C14H15NO2 in P-1 by r2SCAN+rVV10 → elastic constant (C44) 7.9 GPa, elastic constant (C55) 2.0 GPa, elastic constant (C66) 2.4 GPa, elastic constant (C14) 1.4 GPa, elastic constant (C15) 1.6 GPa, elastic constant (C16) -0.5 GPa
cubic BaO(100) on hexagonal CaP(10-10) by r2SCAN+rVV10 → work of separation 0.900 J/m², shortest distance across 2.27 Å, interface dipole -2.06 eV
Se49Ge30Sb21 glass by r2SCAN with HSE06's shift (remark: a learned potential made the glass) → refractive index at 1550 nm 3.877
lead zirconium titanium oxide (Pb3ZrTi2O9) in Cm by DFT-r2SCAN → Frohlich mass (hole) 0.62 m_e, Frohlich mass (electron) 1.3 m_e
Li4Ni3Mn(PO4)4 in Pm by r2SCAN+U → mean Bader basin volume (Li) 3.0 Å³, mean Bader basin volume (Ni) 9.3 Å³, mean Bader basin volume (Mn) 10.0 Å³, mean Bader basin volume (P) 2.8 Å³, mean Bader basin volume (O) 13.8 Å³
lanthanum palladium antimonide (LaPd2Sb2) in I4/mmm by DFT-r2SCAN → reflectance (450 nm) 49 %, reflectance (550 nm) 53 %, reflectance (633 nm) 53 %, reflectance (650 nm) 53 %
magnesium zinc telluride (MgZn5Te6) in Pmm2 by DFT-HSE06 → computed smallest direct gap 2.328 eV
ZnPtF6 in R-3, Dy on Pt's site, in the growth that favours it most by r2SCAN with HSE06 band edges (remark: further charges may be stable) → formation energy with Fermi level in mid gap 0.95 eV